Compound	Symmetry	Functional	Remark	Result
trigonal Cd6SSeTe4	P3m1	rVV10	doubtful	cell volume 323.5 Å³; number of atoms in the cell 12; volume per atom 26.96 Å³
orthorhombic B4N3P	Pmm2	GFN1-xTB (tight binding)	-	unit cell volume (8 atoms) 82.37 Å³
Ga2AlN2Sb	Cm	DFT (r2SCAN)	-	unit cell volume (12 atoms) 184.6 Å³
tetragonal VNb2TaN	P4/mmm	DFT (r2SCAN)	-	cell volume 73.30 Å³; number of formula units Z 1; volume per atom 14.66 Å³